DFT results

r²SCAN predicts that Hf₃Fe₄Ge₂Si₂ (Immm) has a hull distance of 24 meV/atom, an energy of cohesion of 5.51 eV atom⁻¹, a DOS at EF of 0.49 per eV per atom, a band value of the electronic specific heat coefficient of 12.8 mJ/(mol K²), a D_calc of 9.82 g/cm³ and a formation energy with SOC of -0.523 eV atom⁻¹.

r²SCAN gives Ba₂Ni₇P₄ (Pmn2₁) a hull distance of 64 meV/atom, an energy of cohesion of 4.56 eV atom⁻¹, a DOS at EF of 0.65 per eV per atom, a band value of the electronic specific heat coefficient of 19.9 mJ/(mol K²) and a D_calc of 6.63 g/cm³.

r²SCAN gives ZrSnSb (Fddd) a hull distance of 120 meV/atom, an energy of cohesion of 4.26 eV atom⁻¹, a DOS at EF of 0.48 per eV per atom, a band value of the electronic specific heat coefficient of 3.36 mJ/(mol K²), a D_calc of 7.41 g/cm³ and a formation energy with SOC of -0.428 eV atom⁻¹.

r2SCAN+rVV10 predicts that AgInPoSe (I2₁2₁2₁) has a hull distance of 43 meV/atom, an energy of cohesion of 3.04 eV atom⁻¹, a DOS at EF of 0.001 per eV per atom, a band value of the electronic specific heat coefficient of 0.012 mJ/(mol K²), a D_calc of 6.72 g/cm³ and a formation energy with SOC of -0.265 eV atom⁻¹.

r2SCAN+rVV10 predicts that TlMn3S6 (P-3m1) has a hull distance of 21 meV/atom, an energy of cohesion of 3.87 eV atom⁻¹, a DOS at EF of 0.28 per eV per atom, a band value of the electronic specific heat coefficient of 6.7 mJ/(mol K²), a D_calc of 4.90 g/cm³ and a formation energy with SOC of -0.745 eV atom⁻¹.

r²SCAN gives Ti₁₁Co₄In₉ (Cmmm) a hull distance of 26 meV/atom, an energy of cohesion of 4.12 eV atom⁻¹, a DOS at EF of 0.42 per eV per atom, a band value of the electronic specific heat coefficient of 24.0 mJ/(mol K²) and a D_calc of 7.22 g/cm³.

r²SCAN gives SrAgSi3 (I4mm) a hull distance of 137 meV/atom, an energy of cohesion of 3.92 eV atom⁻¹, a DOS at EF of 0.23 per eV per atom, a band value of the electronic specific heat coefficient of 2.65 mJ/(mol K²) and a D_calc of 4.70 g/cm³.

r²SCAN predicts that Nb₃Ir₅ (Cmmm) has a hull distance of 58 meV/atom, an energy of cohesion of 7.44 eV atom⁻¹, a DOS at EF of 0.62 per eV per atom, a band value of the electronic specific heat coefficient of 11.68 mJ/(mol K²), a D_calc of 16.68 g/cm³ and a formation energy with SOC of -0.576 eV atom⁻¹.

r²SCAN predicts that Li₂HfAsP (P3m1) has a hull distance of 3 meV/atom, an energy of cohesion of 4.18 eV atom⁻¹, a DOS at EF of 0.04 per eV per atom, a band value of the electronic specific heat coefficient of 0.45 mJ/(mol K²), a D_calc of 5.65 g/cm³ and a formation energy with SOC of -1.025 eV atom⁻¹.

r²SCAN gives Ag₃SiS₄ (Pmn2₁) a hull distance of 32 meV/atom, an energy of cohesion of 3.49 eV atom⁻¹, a DOS at EF of 0.69 per eV per atom, a band value of the electronic specific heat coefficient of 13.04 mJ/(mol K²) and a D_calc of 4.62 g/cm³.

r²SCAN gives BaLaPt₈B₂ (P6/mmm) a hull distance of 13 meV/atom, an energy of cohesion of 6.09 eV atom⁻¹, a DOS at EF of 0.28 per eV per atom, a band value of the electronic specific heat coefficient of 7.8 mJ/(mol K²), a D_calc of 15.07 g/cm³ and a formation energy with SOC of -0.739 eV atom⁻¹.

r²SCAN predicts that ZrCo2P2 (I4/mmm) has a hull distance of 38 meV/atom, an energy of cohesion of 5.30 eV atom⁻¹, a DOS at EF of 0.21 per eV per atom, a band value of the electronic specific heat coefficient of 2.45 mJ/(mol K²) and a D_calc of 7.11 g/cm³.

r²SCAN predicts that FeNi (C2/m) has a hull distance of 46 meV/atom, an energy of cohesion of 4.72 eV atom⁻¹, a DOS at EF of 0.74 per eV per atom, a band value of the electronic specific heat coefficient of 3.50 mJ/(mol K²) and a D_calc of 8.46 g/cm³. In the lab, FeNi (tetrataenite, P4/mmm) shows a density of 8.275 g/cm³ (calculated from cell).

r2SCAN+U gives CrRhO4 (Cmmm) a hull distance of 4 meV/atom, a DOS at EF of 0.19 per eV per atom, a band value of the electronic specific heat coefficient of 2.70 mJ/(mol K²) and a D_calc of 6.08 g/cm³.

r²SCAN gives La₂NiIr (Amm2) a hull distance of 27 meV/atom, an energy of cohesion of 5.46 eV atom⁻¹, a DOS at EF of 0.59 per eV per atom, a band value of the electronic specific heat coefficient of 5.56 mJ/(mol K²), a D_calc of 9.38 g/cm³ and a formation energy with SOC of -0.531 eV atom⁻¹.

r²SCAN gives YRu₄P₂ (P4₂/mnm) a hull distance of 79 meV/atom, an energy of cohesion of 5.92 eV atom⁻¹, a DOS at EF of 0.76 per eV per atom, a band value of the electronic specific heat coefficient of 12.53 mJ/(mol K²) and a D_calc of 8.85 g/cm³.

r²SCAN gives LaYPd₂ (P2₁/m) a hull distance of 5 meV/atom, an energy of cohesion of 4.94 eV atom⁻¹, a DOS at EF of 0.69 per eV per atom, a band value of the electronic specific heat coefficient of 6.44 mJ/(mol K²) and a D_calc of 7.65 g/cm³.

r²SCAN predicts that ScZrRuIn (P4mm) has a hull distance of 43 meV/atom, an energy of cohesion of 5.20 eV atom⁻¹, a DOS at EF of 0.08 per eV per atom, a band value of the electronic specific heat coefficient of 0.76 mJ/(mol K²) and a D_calc of 7.49 g/cm³.

r²SCAN predicts that Y2FeIr4Ge3 (P-4m2) has a hull distance of 48 meV/atom, an energy of cohesion of 6.08 eV atom⁻¹, a DOS at EF of 0.47 per eV per atom, a band value of the electronic specific heat coefficient of 11.0 mJ/(mol K²), a D_calc of 11.59 g/cm³ and a formation energy with SOC of -0.765 eV atom⁻¹.

r2SCAN+U predicts that Sr₂FeTcO₆ (I4/m) has a hull distance of 0.0 meV/atom, a DOS at EF of 0.30 per eV per atom, a band value of the electronic specific heat coefficient of 7.2 mJ/(mol K²) and a D_calc of 5.82 g/cm³.

r²SCAN gives Mg₁₁Ni₄Sn₉ (Cmmm) a hull distance of 103 meV/atom, an energy of cohesion of 2.93 eV atom⁻¹, a DOS at EF of 0.38 per eV per atom, a band value of the electronic specific heat coefficient of 21.6 mJ/(mol K²), a D_calc of 5.35 g/cm³ and a formation energy with SOC of -0.148 eV atom⁻¹.

r²SCAN predicts that MgZn₂Al₃ (Immm) has a hull distance of 78 meV/atom, an energy of cohesion of 2.58 eV atom⁻¹, a DOS at EF of 0.30 per eV per atom, a band value of the electronic specific heat coefficient of 4.20 mJ/(mol K²) and a D_calc of 3.81 g/cm³.

r²SCAN gives Ba₄CaZn (P4/mmm) a hull distance of 16 meV/atom, an energy of cohesion of 2.02 eV atom⁻¹, a DOS at EF of 0.83 per eV per atom, a band value of the electronic specific heat coefficient of 11.76 mJ/(mol K²) and a D_calc of 3.56 g/cm³.

r²SCAN predicts that TiTa₂Mn₃ (P4/mmm) has a hull distance of 12 meV/atom, an energy of cohesion of 5.17 eV atom⁻¹, a DOS at EF of 0.46 per eV per atom, a band value of the electronic specific heat coefficient of 6.48 mJ/(mol K²), a D_calc of 11.52 g/cm³ and a formation energy with SOC of -0.129 eV atom⁻¹.